DFT results

1. Zn₂In(BO₃)Cl₂ in R32: r²SCAN unit-cell volume (hexagonal axes, 27 atoms) 567.5 Å³
2. CoNiIn2 in P4/mmm: GGA-PBEsol unit-cell volume (4 atoms) 59.09 Å³
3. Th2GeON in I-4m2: r²SCAN unit-cell volume 204.8 Å³, number of formula units Z 2
4. zirconium ruthenium carbide (ZrRu₃C) in Pm-3m: r²SCAN unit-cell volume (5 atoms) 67.55 Å³
5. In3Ga2SbAs4 in Cm: PET-OMAD-S (machine-learned potential) unit-cell volume 540.3 Å³, number of atoms in the cell 20, volume per atom 27.02 Å³
6. monoclinic B2S3 in P21/c: revTPSS (remark: it relaxed far from the starting structure) unit-cell volume (Z = 8) 1341 Å³
7. tantalum tin sulfide (TaSnS₄) in P-6m2: PBE+D3(BJ) unit-cell volume (Z = 1) 121.7 Å³
8. LiH (lithium hydride) in R3m: BEEF-vdW unit-cell volume (hexagonal axes, Z = 6) 97.84 Å³
9. rubidium molybdenum selenide (Rb₂MoSe₃) in C2/m: r2SCAN+rVV10 unit-cell volume (24 atoms) 816.5 Å³
10. Zn3STe2 in Imm2: r²SCAN unit-cell volume 303.1 Å³, number of formula units Z 2
11. TaMoW2 in Fm-3m: r²SCAN unit-cell volume 260.9 Å³, number of atoms in the cell 16
12. CsTlCaBrI₃ in Imm2: DFT-LDA unit-cell volume 570.5 Å³, number of atoms in the cell 14
13. CsPt₄Al₄ intermetallic in I4/m: r²SCAN unit-cell volume 364.7 Å³, number of formula units Z 2, volume per atom 20.26 Å³
14. Mg2Pb3GeSn2Se8 in C2/m: PET-MAD-S 1.6 (machine-learned potential) unit-cell volume 835.7 Å³, number of formula units Z 2
15. CuGeSbTe in R-3m: r2SCAN+rVV10 unit-cell volume (hexagonal axes, Z = 6) 634.3 Å³, volume per atom 26.43 Å³
16. fcc Ca in Fm-3m: GGA-PBE unit-cell volume 168.6 Å³, number of atoms in the cell 4
17. Cs4Ca4AsPSb2 in Ama2: GGA-PBEsol unit-cell volume (48 atoms) 1845 Å³
18. Li₂MnSiSe₄ in I-4: GGA-PBEsol unit-cell volume 368.2 Å³, number of formula units Z 2
19. RbBaSrCd₆ intermetallic in Imm2: r²SCAN unit-cell volume (36 atoms) 1129 Å³
20. Li3FeN2 in Ibam: GGA-PBE unit-cell volume (24 atoms) 212.4 Å³, volume per atom 8.852 Å³
21. lithium manganese hydride (Li₂MnH₅) in Cmcm: GGA-PBE unit-cell volume 220.8 Å³, number of formula units Z 4, volume per atom 6.900 Å³
22. PbGeSi₃ in C2/m: GGA-PBEsol unit-cell volume (20 atoms) 476.4 Å³
23. Pb₂SeTe in C2/m: PET-OMAD-S (machine-learned potential) unit-cell volume 493.7 Å³, number of formula units Z 4, volume per atom 30.86 Å³
24. MoRu intermetallic in P-6m2: GGA-PBEsol unit-cell volume 28.55 Å³, number of atoms in the cell 2